Computed values

BaMgTaN3 (Cmcm) by r2SCAN => mean Bader charge on barium atoms 1.40 e, mean Bader charge on magnesium atoms 1.71 e, mean Bader charge on tantalum atoms 2.46 e, mean Bader charge on nitrogen atoms -1.86 e